Simulation summary

Crystal & Space group & Case & Theory & Remark & Result & measured \\
\hline
Ba2 Bi5 Sn1 & I4mm, No. 107 & - & HSE & - & theoretical band gap 0.0 eV & - \\
Ga3 Ru1 V12 & Pmmm, No. 47 & - & r²SCAN & - & field gradient Vzz (Ru) -1.78 ×10²¹ V/m²; field gradient's asymmetry (Ru) 0.25; quadrupole coupling size (Ru) 19.8 MHz; highest NQR line (Ru) 5.86 MHz & - \\
Ba2 O2 Ru1 Se2 & C2/m, No. 12 & - & r²SCAN & - & elastic constant (C11) 124 GPa; elastic constant (C12) 36.3 GPa; elastic constant (C13) 31.8 GPa; elastic constant (C22) 110 GPa; elastic constant (C23) 40.3 GPa; elastic constant (C33) 66.2 GPa & - \\
CrZrSnO6 & P42nm & - & r2SCAN + SOC & - & orbital moments (spins along c, Cr) -0.031 μB & - \\
Hg1 Mg2 Te3 & Cc, No. 9 & - & r²SCAN & - & refractive indices for light polarised (along b) 2.550; refractive indices for light polarised (at θ = 87° from z and φ = 0° from x) 2.558; refractive indices for light polarised (at θ = 3° from z and φ = 180° from x) 2.593 & - \\
InGa3As4 & P-43m & In 3d5/2 core level & HSE & - & binding energy from the valence band top 441.24 eV & - \\
Bi1 O6 Rb2 Te1 & R-3m, No. 166 & - & HSE & - & theoretical band gap with spin-orbit coupling 0.00 eV & - \\
Ba1 O4 Rb2 Sn1 & I-4, No. 82 & - & r²SCAN & - & hole mass (in the ab plane) 4.9 m_e; hole mass (along c) 42 m_e & - \\
Ag1 Cu1 Si1 Te4 Zn1 & I-4, No. 82 & n-type carriers & HSE06 + SOC & - & Seebeck coefficient at 900 K (doping 1e+18 per cm³) -494 μV/K; Seebeck coefficient at 900 K (doping 1e+19 per cm³) -351 μV/K; Seebeck coefficient at 900 K (doping 1e+20 per cm³) -174 μV/K; Seebeck coefficient at 900 K (doping 1e+21 per cm³) -74 μV/K & - \\
Ga2 Ni6 Y3 & Im-3m, No. 229 & (211) surface, top layer a half-occupied layer of Ga, then Y & r²SCAN & - & work function 3.1 eV & - \\
TiO2 & Pnma & - & r²SCAN & - & bulk over shear modulus 1.02; longitudinal sound speed 4.48 km/s; transverse sound speed 2.92 km/s; mean sound speed 3.20 km/s; Debye temperature 375 K; minimum lattice thermal conductivity 0.89 W/(m K) & TiO2 (phase not stated): longitudinal speed of sound = 9.26 km/s (298 K), Debye temperature = 760 K (calorimetric, low-temperature limit); TiO2 (rutile, P42/mnm): transverse speed of sound = 5400 m/s, or 5.4 km/s (average value) \\
Cu2 In3 La3 Pd1 & P-62m, No. 189 & - & r²SCAN & metallic, and in good metals electrons carry most of the heat & bulk over shear modulus 2.90; longitudinal sound speed 3.67 km/s; transverse sound speed 1.78 km/s; mean sound speed 2.00 km/s; Debye temperature 207 K; minimum lattice thermal conductivity 0.49 W/(m K) & - \\